Computed values

MgRh2Cu [P4/mmm, No. 123] by r²SCAN => mean atoms-in-molecules (AIM) basin volume for Mg 4.8 Å³, mean atoms-in-molecules (AIM) basin volume for Rh 18.9 Å³, mean atoms-in-molecules (AIM) basin volume for Cu 11.6 Å³
Na2PdRh2Se6 [C2/m, No. 12] by r²SCAN => mean atoms-in-molecules (AIM) basin volume for Na 10.0 Å³, mean atoms-in-molecules (AIM) basin volume for Pd 15.7 Å³, mean atoms-in-molecules (AIM) basin volume for Rh 15.6 Å³, mean atoms-in-molecules (AIM) basin volume for Se 29.5 Å³